tetragonal Fe4CaP2 (P42/mnm)
functional: r2SCAN meta-GGA
unit cell volume (Z = 2): 196.7 Å³
volume per atom: 14.05 Å³